Ta0.2857O0.7143 glass, cobalt atom occupying a tantalum site (CoTa), mean over sites by HSE (remark: this method failed its lab check; a learned potential made the glass; only 2 of 6 sites gave a value) => effective on-site correlation energy U at charge -2 1.18 eV, effective on-site correlation energy U at charge -3 2.54 eV